DFT-r2SCAN gives the cubic RhCr3N(1 1 0) surface (Pm-3m) (top layer 2 Cr, then CrRhN and, on the other side, top layer CrRhN, then 2 Cr) an averaged surface energy E_surf of 2.37 J/m^2 and a half the trace of the mean surface stress tensor (tensile positive) of 2.1 N/m. DFT-r2SCAN predicts that the tetragonal PdSrGe3(0 0 1) surface (I4mm) (top layer a half layer of Sr, then Ge and, on the other side, top layer a half layer of Sr, then Pd) has an averaged surface energy E_surf of 1.01 J/m^2 and a half the trace of the mean surface stress tensor (tensile positive) of 0.1 N/m. DFT-r2SCAN gives the tetragonal Fe4Ta4Si7(1 1 0) surface (I4/mmm) (top layer 3 Si, then 4 Fe and, on the other side, top layer 2 Si, then Ta) an averaged surface energy E_surf of 2.22 J/m^2 and a half the trace of the mean surface stress tensor (tensile positive) of 1.7 N/m. DFT-r2SCAN gives the orthorhombic AlGaZn2La(0 0 1) surface (Imm2) (top layer La, then Ga and, on the other side, top layer Zn, then ZnAl) an averaged surface energy E_surf of 1.37 J/m^2 and a half the trace of the mean surface stress tensor (tensile positive) of 0.2 N/m. DFT-r2SCAN predicts that the orthorhombic MnMoAs2(0 0 1) surface (Pmn21) (top layer a half layer of As, then Mo and, on the other side, top layer a half layer of As, then As and Mn) has an averaged surface energy E_surf of 1.22 J/m^2 and a half the trace of the mean surface stress tensor (tensile positive) of -0.5 N/m. DFT-r2SCAN predicts that the (010) surface of Ba4Zn3Al (Pmm2) (ending in Ba2Zn2 over Ba2ZnAl and, on the other side, ending in Ba2ZnAl over Ba2Zn2) has an averaged surface energy E_surf of 0.59 J/m^2 and a half the trace of the mean surface stress tensor (tensile positive) of 0.2 N/m. DFT-r2SCAN predicts that the hexagonal Rh6LaGe4(10-10) surface (P-6m2) (top layer La, then 2 Rh and, on the other side, top layer Rh, then 2 Ge) has an averaged surface energy E_surf of 1.92 J/m^2 and a half the trace of the mean surface stress tensor (tensile positive) of 2.2 N/m. DFT-r2SCAN gives the (001) surface of CrThS3 (Pnma) (ending in 2 S over S) an averaged surface energy E_surf of 0.90 J/m^2 and a half the trace of the mean surface stress tensor (tensile positive) of 1.7 N/m. DFT-r2SCAN gives the SnTi2C MAX phase(0001) surface (top layer Sn, then Ti and, on the other side, top layer Ti, then C) an averaged surface energy E_surf of 1.99 J/m^2 and a half the trace of the mean surface stress tensor (tensile positive) of 2.1 N/m. DFT-r2SCAN gives the rhombohedral ordered Zr0.25Ti0.75Sb(01-12) surface (R3) (top layer a half layer of Sb, then Sb and TiSb and, on the other side, top layer a half layer of Sb, then TiSb) an averaged surface energy E_surf of 1.10 J/m^2 and a half the trace of the mean surface stress tensor (tensile positive) of 2.2 N/m. DFT-r2SCAN gives the hexagonal PbAgNd(0001) surface (P63mc) (top layer a half layer of Nd, then Ag and, on the other side, top layer a half layer of Nd, then Pb) an averaged surface energy E_surf of 1.14 J/m^2 and a half the trace of the mean surface stress tensor (tensile positive) of -0.2 N/m. DFT-r2SCAN predicts that the orthorhombic PdRhLa(0 1 1) surface (Imma) (top layer Rh, then La and, on the other side, top layer La, then RhPd2) has an averaged surface energy E_surf of 1.34 J/m^2 and a half the trace of the mean surface stress tensor (tensile positive) of 1.9 N/m. DFT-r2SCAN gives the tetragonal Ga5Ni(0 0 1) surface (I4/mcm) (top layer Ga, then 2 Ga and, on the other side, top layer 2 Ga, then Ni) an averaged surface energy E_surf of 0.90 J/m^2 and a half the trace of the mean surface stress tensor (tensile positive) of 1.5 N/m. DFT-r2SCAN predicts that the (100) surface of CaYCu4Si4 (P4/mmm) (ending in CaCu2Si2 over YCu2Si2 and, on the other side, ending in YCu2Si2 over CaCu2Si2) has an averaged surface energy E_surf of 1.56 J/m^2 and a half the trace of the mean surface stress tensor (tensile positive) of 1.5 N/m. DFT-r2SCAN gives the tetragonal VHfGe(1 0 1) surface (P4/nmm) (top layer a half layer of Hf, then Hf and, on the other side, top layer a half layer of Hf, then V) an averaged surface energy E_surf of 2.65 J/m^2 and a half the trace of the mean surface stress tensor (tensile positive) of 0.5 N/m. DFT-r2SCAN gives the tetragonal Ti2Sr2As2OF2(1 0 1) surface (I4/mmm) (top layer TiO, then Sr and, on the other side, top layer Sr, then F) an averaged surface energy E_surf of 1.06 J/m^2 and a half the trace of the mean surface stress tensor (tensile positive) of 0.9 N/m.